r2SCAN+rVV10 predicts that PtGe (101)/Cu2CdSnTe4 (101) (remark: this method failed a lab check: work of separation) has a work of separation of 1.46 J/m².

G0W0 from r2SCAN gives Sc2OsZn (Fm-3m, no. 225) a G0W0 electron lifetime at 2 eV of 9.6 fs, an inelastic mean free path (IMFP) of 2 eV electrons from G₀W₀ of 2.5 nm, an inelastic mean free path (IMFP) of 5 eV electrons from G₀W₀ of 0.5 nm, a τh at 2 eV (G₀W₀) of 7.4 fs and a G0W0 hole inelastic mean free path at 2 eV of 1.4 nm.

mBEEF predicts that ZnTiF6 (C2/m) has a V/N of 14.1 Å3/atom.

r²SCAN gives Fe3GaSn2 (P6/mmm) a V/N of 17.1 Å3/atom.

r2SCAN+rVV10 predicts that F-43m CdS(110) on P3221 SiO2(01-11) has a work of separation of 0.376 J/m², a closest atomic contact across the interface of 2.11 angstrom and a dipole-induced potential shift at the interface of 0.0357 eV.

r²SCAN gives ScHfCo (C2/m, no. 12) a logarithmic volume derivative of the magnetic moment of 1.24 and a bulk modulus (K) of 95.2 GPa.

r²SCAN gives Mg5Pt4Ag (P4/mmm) an unscreened free-carrier plasma energy ħω_p of 6.63 eV, a smallest eigenvalue of the unscreened plasma frequency tensor of 6.19 eV, a lowest volume plasmon energy Ep of 15.27 eV, a plasmonic figure of merit −ε′/ε″ at 633 nm of 0.85, a solar absorptance αs (opaque) of 26 % and a light transmittance τv of a 10 nm layer of 29 %.

r2SCAN+D3(BJ)+SOC gives W2Mo3 (I4/mmm) a density of states within about 0.2 eV of the Fermi energy of 0.477 states/eV per atom.

r²SCAN gives LiAg2(BF4)F2 (P1, no. 1) a me* (DOS) of 0.81 m₀, a conduction-band effective DOS at 300 K of 1.8e+19 per cm³, an E_CB2 − E_CB1 of 4.69 eV, a hole effective mass mh* of 4.6 m₀, a mdh* of 7.1 m₀ and a hole effective density of states (Nv) at 300 K of 4.7e+20 per cm³.

r2SCAN+rVV10 predicts that Ruddlesden–Popper Cs2SnI2Cl2 (I4/mmm) has a bulk-to-shear modulus ratio of 2.60, a vl of 2.57 km/s, a transverse sound velocity of 1.29 km/s, an average sound velocity of 1.45 km/s, a Debye temperature (ΘD) of 125 K and a minimum lattice thermal conductivity κ_min of 0.24 W/(m K).

r²SCAN predicts that Zr8Pd (I4/mmm, no. 139) has a density of states within about 0.2 eV of the Fermi energy of 1.384 states/eV per atom.

r²SCAN gives Ir2Si3 (P6_3/mmc, no. 194) an E_form of -0.57 eV/atom.

r²SCAN gives AgCu2O4 (Imma) (-1.5% biaxial strain in the (010) plane) a V/N of 12.4 Å3/atom.

r²SCAN predicts that Mo2CrGe (P4_2/mmc, no. 131) has a V/N of 14.5 Å3/atom.

r2SCAN+U gives FeOF (I4_1/a, no. 88) a V/N of 11.1 Å3/atom.

r²SCAN predicts that the (051) surface of Be9Zn3As4Te6 (C222) has a γ_surf of 0.48 J/m².

vdW-DF3-opt1 predicts that NaFeS3 (R-3) (remark: without LO-TO splitting) has a highest optical phonon frequency at Γ of 426 cm⁻¹.

r2SCAN+U predicts that SrMnO4 (P2_1/c, no. 14) has a number of 3d electrons per manganese atom in filled states of 4.8, a VBM-referenced center of mass of the occupied Mn 3d partial DOS of -5.23 eV, a number of 2p electrons per oxygen atom in filled states of 4.8 and a VBM-referenced center of mass of the occupied O 2p partial DOS of -3.40 eV.

SCAN+rVV10 gives a substitutional As impurity at the N site in SrNbNO2 (P4mm, no. 99) (site fraction 1/8) (remark: doubtful: it includes the strain energy of another functional's geometry) a ΔE_sub of 2.82 eV.

r²SCAN predicts that CrMnFeAl (R3m, no. 160) has a C11 of 244 GPa, a C12 of 57.3 GPa, a C13 of 9.1 GPa, a C33 of 294 GPa, a C44 of 44.0 GPa and a C14 of 43.8 GPa.

r²SCAN gives a missing As atom adjacent to a substitutional O impurity at the As site in AlAs (remark: the host may rearrange around O_As–v_As(+2); the host may rearrange around O_As–v_As(+1); O_As–v_As can rearrange into a lower defect) a (2+/1+) defect level above the top of the valence band of 0.47 eV.

r²SCAN predicts that Ca2BiVO6 (Cmc2_1, no. 36) has a hole effective mass along [001] of 1.9 m₀, a b-axis hole effective mass of 8.7 m₀ and a hole eff. mass (a direction) of 30 m₀.

G0W0+BSE gives CsRbHOCl (P1, no. 1) (+1.5% biaxial (001) strain at constant perpendicular cell length) an Eb^exc of the direct-exciton ground state of 1.137 eV, a spectral position of the lowest-energy bright exciton of 4.918 eV and a BSE refractive index at 589 nm of 1.611.

r²SCAN predicts that La2ScRhO6 (P21/c) has a F_vib including zero-point energy at 50 K of 59 meV/atom, a F_vib including zero-point energy at 100 K of 57 meV/atom, a F_vib including zero-point energy at 200 K of 47 meV/atom, a F_vib including zero-point energy at 298 K of 29 meV/atom, a F_vib including zero-point energy at 600 K of -64 meV/atom and a F_vib including zero-point energy at 1000 K of -244 meV/atom.

r²SCAN predicts that YCuZn11 (C2/m, no. 12) has a zz component of the Y electric-field-gradient tensor in its principal axis system of -1.42 ×10²¹ V/m², an asymmetry parameter of the electric field gradient at Y of 0.86, a zz component of the Cu electric-field-gradient tensor in its principal axis system of -1.21 ×10²¹ V/m², an asymmetry parameter of the electric field gradient at Cu of 0.37, an abs(CQ) for Cu of 6.45 MHz and a Cu NQR frequency ν_NQR (highest line) of 3.30 MHz.

r²SCAN gives Cu2ZnMnS4 (I-42m, no. 121) a mean onsite force constant of the copper atoms of 90 N/m, a mean onsite force constant of the zinc atoms of 101 N/m, a mean onsite force constant of the manganese atoms of 150 N/m and a mean onsite force constant of the sulfur atoms of 136 N/m.

r²SCAN predicts that SrTaSbO6 (P-31c, no. 163) has a bulk modulus (K) of 87.3 GPa.

r²SCAN predicts that TbB3O6 (C2/c, no. 15) (remark: 4f levels left out) has a theoretical minimum direct band gap of 6.51 eV.

r²SCAN gives VFe2Zn (P4/mmm, no. 123) an interband ε2 at 3 eV of 18 and an interband ε2 at 5 eV of 9.1.

r²SCAN predicts that Ag4InGa (Cmcm, no. 63) has an E_form of 0.00 eV/atom.

r²SCAN predicts that NaScS2 (R-3m, no. 166) has a theoretical energy band gap of 2.06 eV.

RPBE predicts that the (100) surface of Na2AgIn3 (Pmm2) (remark: on the first side of (100), next to In and Na) has a RPBE energy barrier for N2 dissociation from the molecularly adsorbed state of 4.00 eV, a dissociative adsorption barrier of gas-phase N2 (RPBE) of 3.92 eV, an E_ads(dissociated N2, adjacent fragments, RPBE) of 2.89 eV and a transition-state energy ETS for dissociative adsorption of N2 with the RPBE functional of 3.924 eV.